According to r2SCAN with spin–orbit coupling, p-type carriers in TiRuGe (titanium ruthenium germanide) in Ima2 (remark: The undoped crystal's own electrons and holes change the coefficient by 10 μV/K or more up to 10²¹ per cm³ at 300 K, up to 10²¹ at 600 K and up to 10²¹ at 900 K, and the second set's often at heavier doping and lower temperature too. Those values, of which some even have their sign reversed, hang on the overlap, and on giving electrons and holes the same relaxation time. HSE06 gives these bands no gap) has a 600 K Seebeck coefficient when doped to 1e+18 carriers per cubic centimeter of -3 uV/K, a 600 K Seebeck coefficient when doped to 1e+19 carriers per cubic centimeter of -3 uV/K, a 600 K Seebeck coefficient when doped to 1e+20 carriers per cubic centimeter of -3 uV/K and a 600 K Seebeck coefficient when doped to 1e+21 carriers per cubic centimeter of -2 uV/K.
At the r²SCAN level, the (100) surface of Cr4Al13Si4 in F-43m (ending in Al over 2 Si) shows a work function φ of 4.40 eV.